Calculated properties

| formula | space group | system | functional | remark | result | measured |
|---|---|---|---|---|---|---|
| Hf2Pd3 | C2/m | - | r2SCAN meta-GGA | - | ΔE_hull 79 meV atom⁻¹; cohesive energy per atom 5.70 eV atom⁻¹; N(EF) 0.44 per eV per atom; bare Sommerfeld coefficient 5.15 mJ/(mol K²); theoretical density 12.87 g/cm³; formation energy with SOC -0.697 eV atom⁻¹ | - |
| Zr₃RhPd₂ | Cmmm, #65 | - | r2SCAN meta-GGA | - | ΔE_hull 82 meV atom⁻¹; cohesive energy per atom 5.78 eV atom⁻¹; N(EF) 0.98 per eV per atom; bare Sommerfeld coefficient 13.86 mJ/(mol K²); theoretical density 8.92 g/cm³ | - |
| HfTiVTe₆ | P3m1, #156 | biaxially strained by +1.6% in the (0001) plane, cell otherwise fixed | PBEsol+DMFT | - | Sommerfeld constant 39.312 mJ/(mol K²) | - |
| Ti₂FeNiIr₂Ga₂ | P4̄m2, #115 | - | r2SCAN meta-GGA | - | ΔE_hull 31 meV atom⁻¹; cohesive energy per atom 5.48 eV atom⁻¹; N(EF) 0.45 per eV per atom; bare Sommerfeld coefficient 8.56 mJ/(mol K²); theoretical density 11.26 g/cm³; formation energy with SOC -0.649 eV atom⁻¹ | - |
| La₅InAl₄ | P4/mmm, #123 | - | r2SCAN meta-GGA | - | ΔE_hull 73 meV atom⁻¹; cohesive energy per atom 4.07 eV atom⁻¹; N(EF) 0.30 per eV per atom; bare Sommerfeld coefficient 7.1 mJ/(mol K²); theoretical density 5.37 g/cm³ | - |
| FeV₂S₆ | C2/m, #12 | - | PBEsol+DMFT | - | Sommerfeld constant 11.547 mJ/(mol K²) | - |
| MgHgTe₂ | P4̄m2, #115 | - | r2SCAN meta-GGA | - | thermodynamic Grüneisen parameter γth at 300 K 0.603; Cp at 300 K 96.28 J/(mol K); entropy at 298.15 K 183.64 J/(mol K) | - |
| TiV | Pm-3m | double counting: fixed, bands: pbesol, kelvin: 600 | PBEsol+DMFT at 600 K with a fixed double counting, paramagnetic | - | band gap of the paramagnetic state from DMFT 0.0 eV; mass renormalisation factor within DMFT 1.61; DMFT Sommerfeld coefficient per mole of formula units 18.4 mJ/(mol K²); DMFT long-time local moment along one axis in the paramagnetic state, maximum over sites 0.96 Bohr magnetons; max. local √⟨m_z²⟩ (DMFT) 2.15 Bohr magnetons | Ti0.5V0.5 (alloy, bcc, Im-3m): Sommerfeld coefficient = 10.5 mJ/(mol K²) |
| Sr₂Pd₃AlGe₄ | P4̄m2, #115 | - | r2SCAN meta-GGA | - | ΔE_hull 69 meV atom⁻¹; cohesive energy per atom 4.16 eV atom⁻¹; N(EF) 0.41 per eV per atom; bare Sommerfeld coefficient 9.6 mJ/(mol K²); theoretical density 6.77 g/cm³ | - |
| YCoNiP₂ | I4̄m2, #119 | - | r2SCAN meta-GGA | - | ΔE_hull 27 meV atom⁻¹; cohesive energy per atom 5.09 eV atom⁻¹; N(EF) 0.36 per eV per atom; bare Sommerfeld coefficient 4.30 mJ/(mol K²); theoretical density 6.43 g/cm³ | - |
| Cs2KCoF6 | Immm | - | r2SCAN+U | - | 50 K vibrational entropy 49 J/(mol K); 100 K vibrational entropy 128 J/(mol K); 200 K vibrational entropy 251 J/(mol K); 298 K vibrational entropy 337 J/(mol K); 600 K vibrational entropy 502 J/(mol K); 1000 K vibrational entropy 627 J/(mol K) | - |
| Cu₂TiP₂ | P3̄m1, #164 | - | r2SCAN meta-GGA | - | lowest zone-center optical phonon frequency (negative if imaginary) 123.2 cm^-1; direction-averaged CLTE at 300 K 12.74 ppm/°C; thermodynamic Grüneisen parameter γth at 300 K 2.021; Cp at 300 K 115.55 J/(mol K); entropy at 298.15 K 142.30 J/(mol K) | - |
| Ni₈Ga | I4/mmm, #139 | - | PBEsol+DMFT | - | Sommerfeld constant 87.138 mJ/(mol K²) | - |
| SrPtGe | P6̄m2, #187 | - | r2SCAN meta-GGA | - | ΔE_hull 85 meV atom⁻¹; cohesive energy per atom 4.70 eV atom⁻¹; N(EF) 0.72 per eV per atom; bare Sommerfeld coefficient 5.07 mJ/(mol K²); theoretical density 8.15 g/cm³; formation energy with SOC -0.892 eV atom⁻¹ | - |
| CaV2(PO4)3 | C2 | - | r2SCAN+U | - | 50 K vibrational entropy 18 J/(mol K); 100 K vibrational entropy 68 J/(mol K); 200 K vibrational entropy 185 J/(mol K); 298 K vibrational entropy 290 J/(mol K); 600 K vibrational entropy 533 J/(mol K); 1000 K vibrational entropy 742 J/(mol K) | - |
| MnNiSeS | Pmm2 | 1 + 1 superlattice | PBEsol+DMFT | - | Sommerfeld constant 12.016 mJ/(mol K²) | - |
| AgPdBr₅ | C2/c, #15 | - | r2SCAN+rVV10 | - | ΔE_hull 42 meV atom⁻¹; cohesive energy per atom 2.45 eV atom⁻¹; N(EF) 0.37 per eV per atom; bare Sommerfeld coefficient 6.09 mJ/(mol K²); theoretical density 5.41 g/cm³ | - |
| Sc4Au3Ga | R-3m | - | r2SCAN meta-GGA | - | ΔE_hull 10 meV atom⁻¹; cohesive energy per atom 4.46 eV atom⁻¹; N(EF) 0.61 per eV per atom; bare Sommerfeld coefficient 11.44 mJ/(mol K²); theoretical density 9.05 g/cm³; formation energy with SOC -0.832 eV atom⁻¹ | - |
| Hf₂CoCu | P4/mmm, #123 | - | PBEsol+DMFT | - | Sommerfeld constant 11.476 mJ/(mol K²) | - |
| Sc3MgPd2 | P4/mmm | - | r2SCAN meta-GGA | - | ΔE_hull 26 meV atom⁻¹; cohesive energy per atom 4.28 eV atom⁻¹; N(EF) 0.63 per eV per atom; bare Sommerfeld coefficient 8.94 mJ/(mol K²); theoretical density 5.27 g/cm³ | - |
| MoCoSi | Pnma, #62 | - | r2SCAN, harmonic | - | band-edge frequency ratio f_upper/f_lower of the first phononic bandgap calculated with r2SCAN (1 if no gap exists) 1.44; E_ZPE (r2SCAN) 49.4 meV atom⁻¹; r2SCAN phonon entropy Sph(298 K) 69.6 J/(mol K) | - |
| V₃WIr₄ | Cmmm, #65 | - | r2SCAN meta-GGA | - | ΔE_hull 41 meV atom⁻¹; cohesive energy per atom 6.80 eV atom⁻¹; N(EF) 0.74 per eV per atom; bare Sommerfeld coefficient 13.92 mJ/(mol K²); theoretical density 16.4 g/cm³; formation energy with SOC -0.486 eV atom⁻¹ | - |
| amorphous C94H6 at 3.468 g/cm³ | - | - | r2SCAN+rVV10 | a learned potential made the glass; the glass is under strong stress | lattice vibrational entropy at 300 K 0.324 k_B per atom; zero-point vibrational energy (ZPVE) 194 meV atom⁻¹ | - |
| EuZn₂Ge₂ | P4/nmm, #129 | - | r2SCAN meta-GGA | - | 50 K vibrational entropy 28.0 J/(mol K); 100 K vibrational entropy 78.5 J/(mol K); 200 K vibrational entropy 151.5 J/(mol K); 298 K vibrational entropy 198.5 J/(mol K); 600 K vibrational entropy 284.0 J/(mol K); 1000 K vibrational entropy 347.5 J/(mol K) | - |